Q: What does r²SCAN give for HfNb3V8 (P3m1)?
A: The hyperbolic bandwidth is 0.00 eV and the mean imaginary part of the interband dielectric function from 800 to 2500 nm is 54.

Q: What does r²SCAN give for Rh$_9$WV$_2$ (P4/mmm)?
A: The hyperbolic bandwidth is 0.00 eV and the mean imaginary part of the interband dielectric function from 800 to 2500 nm is 63.

Task: estimate the r²SCAN result for ZnAgLaSr (P4mm).
Answer: hyperbolic bandwidth 0.00 eV and mean imaginary part of the interband dielectric function from 800 to 2500 nm 40

Task: estimate the r2SCAN+rVV10 result for AlPdCaBa (R3m).
Answer: hyperbolic bandwidth 0.00 eV and mean imaginary part of the interband dielectric function from 800 to 2500 nm 32

Task: estimate the r²SCAN result for Mo$_6$VTi (P4/mmm).
Answer: hyperbolic bandwidth 0.00 eV and mean imaginary part of the interband dielectric function from 800 to 2500 nm 43

Task: estimate the r²SCAN result for In$_2$ZnSc (Cmcm).
Answer: hyperbolic bandwidth 0.00 eV and mean imaginary part of the interband dielectric function from 800 to 2500 nm 45

Task: estimate the r²SCAN result for Nb$_2$Ba$_3$O$_7$ (I4/mmm).
Answer: hyperbolic bandwidth 0.51 eV and mean imaginary part of the interband dielectric function from 800 to 2500 nm 7.1

Q: What does r²SCAN give for Ca2Rh4AgSb3 (P-4m2)?
A: The hyperbolic bandwidth is 0.00 eV and the mean imaginary part of the interband dielectric function from 800 to 2500 nm is 34.

Q: What does r²SCAN give for ordered Hf$_{0.5}$Ti$_{1.5}$As (I4mm)?
A: The hyperbolic bandwidth is 0.00 eV and the mean imaginary part of the interband dielectric function from 800 to 2500 nm is 34.

Task: estimate the r²SCAN result for Cu$_2$NiMn (I-4m2).
Answer: hyperbolic bandwidth 0.00 eV and mean imaginary part of the interband dielectric function from 800 to 2500 nm 16

Task: estimate the r²SCAN result for Sn$_2$InPtBa (Imm2).
Answer: hyperbolic bandwidth 0.00 eV and mean imaginary part of the interband dielectric function from 800 to 2500 nm 35

Task: estimate the r²SCAN result for In$_8$AuLa$_2$ (P4/mmm).
Answer: hyperbolic bandwidth 0.00 eV and mean imaginary part of the interband dielectric function from 800 to 2500 nm 49